Calculated properties

At the a learned potential level, tetragonal CdBe4Te5 (I-4, no. 82) (pair: Be Cd) shows a lowest energy to swap two atoms with a machine-learned force field (MLFF-optimized cells, not reoptimized by DFT) of 0.29 eV and a ΔE of the lowest-energy other atomic arrangement vs. the reference crystal by machine-learning force field (minimal cells, or any cell if clearly more stable than the reference, MLFF-relaxed and not DFT-relaxed) of 7 meV/atom.